Computed values

Cd2(SO4)(OH)2 (C2/c) by r²SCAN with HSE06 band edges (remark: only lower bounds) -> p-type doping limit above the VBM 1.23 eV, n-type Fermi-level limit below the conduction band edge 0.11 eV